DFT results

[r²SCAN] Cu2AuSiSe4 [I-42m]: electric field gradient Vzz at Cu = -0.71 ×10²¹ V/m², η of the EFG at Cu = 0.00, absolute value of eQV_zz/h at the copper nucleus = 3.78 MHz, highest zero-field quadrupole resonance frequency of the Cu nuclei = 1.89 MHz, electric field gradient Vzz at Si = -0.29 ×10²¹ V/m², η of the EFG at Si = 0.00